{"compound": "NiCoCrO4", "space_group": "P4_122", "method": "r2SCAN+U shifted to the HSE06 gap", "calculated absorption threshold measured from the band-gap energy [eV]": 0.10, "direct absorption edge (α = 10 μm⁻¹) [eV]": 2.19, "direct absorption coefficient at 589 nm [per μm]": 7.2, "ideal PCE at 0.5 μm absorber thickness (direct transitions only) [%]": 26.1}
{"compound": "FePd4Cu3", "space_group": "P4/mmm", "method": "r2SCAN meta-GGA", "μ_Fe [μB]": 3.50, "μ_Pd [μB]": 0.17}
{"compound": "Ba4AlSi3", "space_group": "Pmm2", "method": "r2SCAN meta-GGA", "saturation magnetization [T]": 0.031, "spin polarisation P(EF) [%]": -34}
{"compound": "Ru4NiPdAl4", "space_group": "Amm2", "system": "-0.5% uniaxial strain along [001]", "method": "HSE06 hybrid DFT", "density of states N(E) averaged over approximately EF ± 0.2 eV [states/eV per atom]": 0.678, "strain energy per atom [meV atom⁻¹]": 0.224, "σ (uniaxial, tension positive) [GPa]": -1.021}
{"compound": "Fm-3m Al(100) on P-3m1 Pd3P2S8(0001)", "method": "r2SCAN+rVV10", "remark": "this method failed a lab check: work of separation", "work of separation per unit area [J/m^2]": 0.0351}
{"compound": "ThOS(001) (P4/nmm)/Si(100) (Fd-3m) interface", "method": "r2SCAN+rVV10", "work of separation per unit area [J/m^2]": 0.948, "minimum interfacial distance [angstrom]": 2.25, "interfacial dipole energy [eV]": -0.364}
{"compound": "TlCuHfSe3", "space_group": "Cmcm", "system": "T = 300 K", "method": "r2SCAN meta-GGA", "intragrain lattice thermal conductivity along a for a grain size of 100 nm [W/(m·K)]": 1.2, "phonon thermal conductivity in the b direction inside one 100 nm grain [W/(m·K)]": 0.25, "lattice contribution to the thermal conductivity along c within one grain of size 100 nm [W/(m·K)]": 0.97}
{"compound": "ScAu6Si2", "space_group": "P4/mmm", "method": "r2SCAN meta-GGA", "Im ε_inter at ħω = 3 eV": 14, "Im ε_inter at ħω = 5 eV": 5.7}
{"compound": "C14 FeBe2", "method": "r2SCAN meta-GGA", "Be–Be nearest-neighbor distance [angstrom]": 2.05, "minimum Fe–Be interatomic distance [angstrom]": 2.43}
{"compound": "MgHfPtZn", "space_group": "P4_2/mmc", "system": "+1.2% biaxial strain parallel to (001)", "method": "mBEEF", "calculated electronic band gap [eV]": 0.00}
{"compound": "Ag2TiTe3", "space_group": "P2_1/m", "method": "r2SCAN+rVV10", "E_above_hull [meV atom⁻¹]": 67, "atomisation energy per atom [eV atom⁻¹]": 3.52, "mass per unit volume [g/cm3]": 6.63, "ΔEf with SOC [eV atom⁻¹]": -0.384}
{"compound": "La2TmInO6", "space_group": "P2_1/c", "method": "HSE06 hybrid DFT", "remark": "4f levels left out", "calculated minimum direct energy gap [eV]": 5.97}
{"compound": "SrRu2Zn2B", "space_group": "P4/mmm", "method": "r2SCAN meta-GGA", "unscreened free-carrier plasma energy ħω_p [eV]": 3.17, "lowest plasmon energy ħω_pl [eV]": 4.87, "width of the transparent region above the plasmon frequency [eV]": 0.00, "solar absorptance αs (opaque) [%]": 50, "daylight transmittance of a 10 nm film [%]": 38, "hyperbolic bandwidth [eV]": 0.00}
{"compound": "Au5Si", "space_group": "P1", "method": "r2SCAN meta-GGA", "44 component of the elastic stiffness tensor in Voigt notation [GPa]": 20.6, "55 component of the elastic stiffness tensor in Voigt notation [GPa]": 21.1, "66 component of the elastic stiffness tensor in Voigt notation [GPa]": 27.4, "14 component of the elastic stiffness tensor in Voigt notation [GPa]": 0.3, "15 component of the elastic stiffness tensor in Voigt notation [GPa]": 8.6, "16 component of the elastic stiffness tensor in Voigt notation [GPa]": 20.6}
{"compound": "Tl6HgTcP8O16F16", "space_group": "C2/m", "method": "r2SCAN+rVV10", "G-modulus [GPa]": 7, "Young's modulus (Y) [GPa]": 18}
{"compound": "MgZrPdIn", "space_group": "F-43m", "method": "DFT (PBEsol)", "mass per unit volume [g/cm3]": 7.401, "mean nearest-neighbor separation [angstrom]": 2.906, "unit-cell edge length a [angstrom]": 6.711, "average distance from the In site to its 8 nearest neighbors [angstrom]": 2.906}